DFT results

Crystal	Symmetry	Theory	Total magnetic moment [μB per formula unit]
MgMnAu$_{2}$	Fm$\bar{3}$m, #225	r2SCAN+SOC	4.30
Tl$_{2}$MnGeTe$_{4}$	I$\bar{4}$2m, #121	DFT-LDA	0.00
Hg$_{3}$PbBi	I4mm, #107	r2SCAN+rVV10	0.00
La$_{2}$PdS$_{5}$	P$\bar{1}$, #2	r2SCAN+rVV10	0.00